compound, symmetry, method, result
Fe5Co3, "Pmmm, No. 47", r²SCAN with spin–orbit coupling, magnetic hardness parameter 0.11; spin magnetisation 2.45 T
Ca2Ni15Cu2, "R-3m, No. 166", r²SCAN with spin–orbit coupling, magnetic hardness parameter 2.06; bound on the energy product 36 kJ/m³; spin magnetisation 0.43 T